{"formula": "monoclinic Hf2SSeTe2", "sg": "Pm", "xc": "rVV10", "volume of the unit cell [Å³]": 166.9, "number of formula units Z": 1}